Compound, Space group, Case, Functional, Result
Ba₃SiS₅, I4/mcm, -, r2SCAN+rVV10, isochoric heat capacity CV at T = 50 K 79.2 J/(mol K); isochoric heat capacity CV at T = 100 K 140.4 J/(mol K); isochoric heat capacity CV at T = 200 K 186.3 J/(mol K); isochoric heat capacity CV at T = 298 K 203.4 J/(mol K); isochoric heat capacity CV at T = 600 K 218.7 J/(mol K); isochoric heat capacity CV at T = 1000 K 222.3 J/(mol K)
Y5CoHg4, P4/mmm, at 2 GPa, PBEsol+DMFT, electronic specific heat coefficient Cel/T 28.55 mJ/(mol K²)